Calculated properties

NbSi4Ti2V [Pmmm]
functional: r²SCAN
ΔHf: -0.4 eV per atom

AuScSrTe3 [Pnma]
functional: r2SCAN+rVV10
ΔHf: -1.2 eV per atom

VCrPt6 [P4/mmm]
functional: SevenNet-l3i5 (machine-learned potential)
ΔHf: -0.4 eV per atom

Mg2Zr2Ti [I4/mmm]
functional: r²SCAN
ΔHf: 0.0 eV per atom

NPPaPd [P4/nmm]
functional: r²SCAN
ΔHf: -1.4 eV per atom

BNiSb2 [Cmmm]
functional: r2SCAN+rVV10
ΔHf: -0.1 eV per atom

CuLaMg3 [P2_1/m]
functional: r²SCAN
ΔHf: -0.1 eV per atom

Zr2TiFe3 [R-3m]
functional: r²SCAN
remark: doubtful
ΔHf: -0.2 eV per atom